Calculated properties

Within r²SCAN, scandium monocarbide (Pnma, #62) is found to have an enthalpy of formation of -0.59 eV/atom.
Within r²SCAN, auerbakhite (As₂MnS₅Tl₂) is found to have a bulk modulus of 20 GPa.
A (1 1 2) slab of Ba₃O₄Si (I4/mcm, #140) was studied in r²SCAN, where its surface formation energy equals 0.25 J m-2.
Ba₂YCo₂F₁₁ (barium yttrium cobalt fluoride) (P3₂, #145) was studied in HSE06, where its calculated E_gap equals 5.04 eV.
Within r²SCAN, Cu2Au4GaSb (R-3m) is found to have an absolute value of the nuclear quadrupole coupling constant of gallium of 8.18 MHz, a frequency of the uppermost Ga NQR line of 4.09 MHz, a main component V_zz of the EFG tensor at Sb of 18.8 ×10²¹ V/m², an antimony electric field gradient (EFG) asymmetry parameter of 0.00, an absolute value of the nuclear quadrupole coupling constant of antimony of 247 MHz and a frequency of the uppermost Sb NQR line of 74.2 MHz.
Mg₄SeTe₃ (P4̄m2, #115) was studied in r2SCAN+rVV10 and r2SCAN, where its largest longitudinal component of the piezoelectric stress tensor in any direction equals 0.20 C m⁻², its longitudinal piezoelectric d constant maximised over direction equals 5.1 pC/N, its largest shear piezoelectric strain coefficient equals 9.1 pC/N, its absolute hydrostatic piezoelectric constant d_h equals 0.0 pC/N, its largest longitudinal open-circuit electric field per unit uniaxial stress equals 78.1 mV m/N and its largest electromechanical coupling k_t² equals 0.9 %.
Na2AuCuSe2 (C2/m) was studied in DD-r2SCANH, where its calculated E_gap equals 1.78 eV.
Within r2SCAN+SOC, Ag3Pd2Sn (C2) is found to have a calculated E_gap of 0.00 eV.
Within HSE06, NaFeO2 (Pna21) is found to have a size of the largest magnetic moment inside any iron atomic sphere of 3.75 Bohr magnetons. Measurements on it find an ordered moment of 4.2 μB (β, for Fe, 290 K).
Within r2SCAN+DMFT at 600 K with a fixed double counting, Co2Pd7Te6 (C2) (double counting: fixed, bands: r2scan, kelvin: 600) is found to have a share of the density of states projected onto magnetic ions at the poorer gap edge in dynamical mean-field theory (0 if there is no gap or a wide band sets it) of 0.00 %.
N-type conduction in YbHgSn intermetallic (P6₃mc, #186) was studied in r2SCAN + SOC (remark: The undoped crystal's own electrons and holes change the coefficient by 10 μV/K or more up to 10²¹ per cm³ at 300 K, up to 10²¹ at 600 K and up to 10²¹ at 900 K, and the second set's often at heavier doping and lower temperature too. Those values hang on the overlap, and on giving electrons and holes the same relaxation time. r2SCAN can close a real gap), where its S (300 K, doping 1e+18 cm⁻³) equals -53 μV/K, its S (300 K, doping 1e+19 cm⁻³) equals -53 μV/K, its S (300 K, doping 1e+20 cm⁻³) equals -51 μV/K and its S (300 K, doping 1e+21 cm⁻³) equals -38 μV/K.
Within r2SCAN+rVV10 with HSE06 band edges, cubic AlSb(110) covered by cubic HfRu(110) (remark: this method failed a lab check: a barrier's change between two metals on one substrate) is found to have a φ_Bn of 0.89 eV and a φ_Bp of 0.67 eV.